Simulation summary

GeIKO6 (No. 149)
functional: DFT-r2SCAN
net magnetic moment: 0.00 μB/formula unit

Pb2PuI6 (C2/m)
functional: r²SCAN+rVV10
net magnetic moment: 6.00 μB/formula unit

AgCd (No. 140)
functional: DFT-r2SCAN
net magnetic moment: 0.00 μB/formula unit

B4Co3 (No. 115)
functional: DFT-r2SCAN
net magnetic moment: 0.00 μB/formula unit

CdThBr6 (P-31c)
functional: DFT-r2SCAN
net magnetic moment: 0.00 μB/formula unit

CoMo3 (No. 223)
functional: AM05+SOC
net magnetic moment: 1.26 μB/formula unit

Rb3MgTiBr9 (P6322)
functional: DFT-r2SCAN
net magnetic moment: 0.00 μB/formula unit

Sb2Sn5Te8 (No. 166)
functional: r²SCAN+rVV10
net magnetic moment: 0.00 μB/formula unit

Pt9SbZn2 (No. 123)
functional: DFT-r2SCAN
net magnetic moment: 0.00 μB/formula unit

CoAg2Cu2 (Fmmm)
functional: WC
remark: another spin order may be lower
net magnetic moment: 1.54 μB/formula unit

Be2IrTi (No. 225)
functional: DFT-r2SCAN
net magnetic moment: 0.00 μB/formula unit

KBe2Br3Cl2 (Cm)
functional: r²SCAN+rVV10
net magnetic moment: 0.00 μB/formula unit

Rb3SbSe3 (No. 198)
functional: DFT-r2SCAN
net magnetic moment: 0.00 μB/formula unit

Nb2CrN3 (Immm)
functional: r²SCAN+rVV10
remark: another spin order may be lower
net magnetic moment: 2.81 μB/formula unit

vacancy-ordered double perovskite Rb2TeBr6 (Fm-3m)
functional: r²SCAN+rVV10
net magnetic moment: 0.00 μB/formula unit

Ti2VFe (Fm-3m)
functional: DFT-PBEsol
net magnetic moment: 0.00 μB/formula unit

NpOs2Si2 (No. 139)
functional: DFT-r2SCAN
net magnetic moment: 3.66 μB/formula unit

indium(III) selenide (In2Se3) (No. 36)
functional: optB86b-vdW
net magnetic moment: 0.00 μB/formula unit

Cu3GaMg2O8 (No. 212)
functional: DFT-r2SCAN
net magnetic moment: 0.00 μB/formula unit

FePb2Sb (No. 12)
functional: r²SCAN+rVV10
remark: the magnetic order is undecided
net magnetic moment: 2.65 μB/formula unit

CaNiO2 (No. 123)
functional: optB88-vdW
net magnetic moment: 0.41 μB/formula unit

AlBeO6ScTi (No. 14)
functional: DFT-r2SCAN
net magnetic moment: 0.00 μB/formula unit

CuPN2 (Pna21)
functional: DFT-r2SCAN
net magnetic moment: 0.00 μB/formula unit

Cu2Te3V2 (No. 194)
functional: DFT-r2SCAN
net magnetic moment: 0.00 μB/formula unit